## La2Au3Ge5 (space group Ibam)
DFT-r2SCAN results
electric field gradient (EFG) V_zz at lanthanum nuclei: -2.00 ×10²¹ V/m²
La quadrupolar coupling constant C_Q (absolute value): 9.96 MHz
highest La NQR frequency: 2.13 MHz

## Ba3AsClBr2 (space group #123)
TM results
formation enthalpy: -2.06 eV atom⁻¹